r2SCAN-L run on Mg2HgZn2S5 (space group I-4m2) (remark: doubtful: it includes the strain energy of another functional's geometry) finished: heat of formation = -1.04 eV per atom
DFT-r2SCAN run on Hf4RuRh3 (space group I4/mmm) finished: heat of formation = -0.86 eV per atom
BEEF-vdW run on orthorhombic BaPbAsCl (space group #25) finished: heat of formation = -1.13 eV per atom
DFT-r2SCAN run on MgZnHfTiN4 (space group P2/m) finished: heat of formation = -1.30 eV per atom
DFT-r2SCAN run on BaGeO3 (space group P21/c) finished: heat of formation = -2.48 eV per atom
DFT-r2SCAN run on tetragonal AmCm(PO4)2 (space group #119) finished: heat of formation = -3.06 eV per atom
revPBE+D3 run on trigonal SrMn2As2 (space group #164) finished: heat of formation = -0.56 eV per atom
DFT-r2SCAN run on tetragonal Fe6ZnGe (space group #123) finished: heat of formation = -0.04 eV per atom
DFT-r2SCAN run on orthorhombic Sc5MgPd6 (space group #71) finished: heat of formation = -0.88 eV per atom
DFT-r2SCAN run on triclinic Rh3PtSn (space group #2) finished: heat of formation = -0.21 eV per atom
DFT-r2SCAN run on tetragonal HfZn2Ga (space group #123) finished: heat of formation = -0.39 eV per atom
DFT-r2SCAN run on orthorhombic V3InC (space group #63) finished: heat of formation = -0.28 eV per atom